First-principles data

| compound | space group | functional | remark | result |
|---|---|---|---|---|
| CdS (cadmium sulfide) | P6222 | DFT (r2SCAN) | - | net moment 0.00 μB/formula unit |
| Mn2K3SbO6 | C2/m | r²SCAN+U | - | magnetic moment 0.00 μB per formula unit |
| Sr(OH)F | Pnma | r²SCAN+rVV10 | - | magnetic moment per formula unit 0.00 μB |
| DyTaO4 (dysprosium tantalum oxide) | P2/c | SCAN | not the ground state | net magnetic moment 5.00 μB/formula unit |
| V2MnCo9 intermetallic | P4/mmm | DFT (r2SCAN) | - | magnetic moment 13.27 μB/formula unit |
| tetragonal YOF | P4/nmm | DFT (r2SCAN) | - | total spin moment 0.00 μB/formula unit |
| CrCl2 (chromium chloride) | P21/c | r²SCAN+U | - | magnetic moment per formula unit 4.00 μB |
| Sc3SiTe2 | C2/m | r²SCAN+rVV10 | - | magnetic moment 0.00 μB per formula unit |
| Lu2ScTiO6 (lutetium scandium titanium oxide) | I4/m | DFT (PBE) | another spin order may be lower | magnetic moment per formula unit 0.82 μB |
| CaNi2O4 (calcium nickel oxide) | P2/c | r²SCAN+U | - | net magnetic moment per f.u. 1.00 μ_B |
| SrPd2Cu3 intermetallic | P6/mmm | DFT (PBEsol) | - | net magnetic moment per f.u. 0.00 μ_B |
| MnGeS2 | C2/m | LDA+U | - | magnetic moment per formula unit 0.00 μB |
| orthorhombic RhLaO3 | - | hybrid DFT (HSE06) | - | magnetic moment 0.00 μB per formula unit |
| Sc2WC2 (scandium tungsten carbide) | C2/c | DFT (r2SCAN) | - | total magnetic moment 0.00 μB per formula unit |
| CePd2Al2In6 | C2/m | HSE12s | another spin order may be lower | magnetic moment 1.03 μB per formula unit |
| SnBa2SiAs4 | C2/c | DFT (r2SCAN) | - | net moment per formula unit 0.00 μB |
| VFePd2 intermetallic | P4/mmm | DFT (r2SCAN) | - | magnetic moment 0.77 μB per formula unit |
| BeMnTe2 | I-42d | PBEsol+U+SOC | - | magnetic moment 0.00 μB per formula unit |
| Ru2Co5 intermetallic | R-3m | DFT (r2SCAN) | another spin order may be lower | magnetic moment per formula unit 9.97 μB |
| Li4Sm3Ge4 | Immm | DFT (r2SCAN) | 4f moments left out | total spin moment 0.00 μB per formula unit |
| Sr3Pt18Au4 intermetallic | R-3m | DFT (r2SCAN) | - | total moment μ_tot 0.00 μB per formula unit |
| TaBe2C2 (tantalum beryllium carbide) | I4/mmm | DFT (r2SCAN) | - | magnetic moment 0.00 μB/formula unit |
| SrAg2Ga | Pnma | DFT (r2SCAN) | - | total spin moment per formula unit 0.00 μB |
| Sc3GeS2 | P6322 | DFT (PBEsol) | - | total magnetic moment per formula unit 0.00 μB |